Calculated properties

Crystal	Space group	Method	Remark	Result
LiInGeF6	P312	LC-ωPBE	-	cell volume 143.0 Å³; number of formula units Z 1
AgAlSc	Amm2, orthorhombic	GGA-PBEsol	doubtful: it relaxed to a cell whose proportions differ from the given one's by over 8%	cell volume (Z = 2) 110.0 Å³; volume per atom 18.33 Å³
Pb7STe6	C2/m, monoclinic	r²SCAN	-	cell volume 941.7 Å³; number of atoms in the cell 28
HfO4Zn2	C2/m, monoclinic	HSE06	-	cell volume 180.7 Å³; number of formula units Z 2; volume per atom 12.91 Å³
HgCd2SeS2	Cmc21	r2SCAN+rVV10	-	cell volume (Z = 4) 631.2 Å³
Ge2Si2TaW	Amm2, orthorhombic	OFR2	-	cell volume 175.9 Å³; number of atoms in the cell 12
BaF4H2O2Te	Pmn21, orthorhombic	r2SCAN+D3(BJ)-ATM	-	cell volume 269.3 Å³; number of formula units Z 2; volume per atom 13.46 Å³
PbZn3SSe3	Pmm2	GGA-PBEsol	-	cell volume 197.7 Å³; number of atoms in the cell 8
Mo2NbTa3	P4/mmm, tetragonal	r²SCAN	-	cell volume 102.9 Å³; number of atoms in the cell 6
Ag2AsCsPRb3	Pm, monoclinic	MACE-MPA-0 (machine-learned potential)	-	cell volume (8 atoms) 271.0 Å³
BeCd4Se2Te3	Cm, monoclinic	GGA-PBEsol	-	cell volume 575.5 Å³; number of atoms in the cell 20
KN2Ta	I-42d, tetragonal	GGA-PBEsol	-	cell volume 291.1 Å³; number of atoms in the cell 16; volume per atom 18.19 Å³
cubic diamond (carbon)	-	GGA-PBEsol	-	cell volume 45.02 Å³; number of atoms in the cell 8
CrMoO6	Pm, monoclinic	r2SCAN+rVV10	-	cell volume 113.3 Å³; number of formula units Z 1
ZrTiZnGa	I-4m2	GGA-PBEsol	-	cell volume 131.8 Å³; number of formula units Z 2
V2Mo3	R-3m	r²SCAN	-	cell volume (hexagonal axes) 220.1 Å³; number of formula units Z 3; volume per atom 14.68 Å³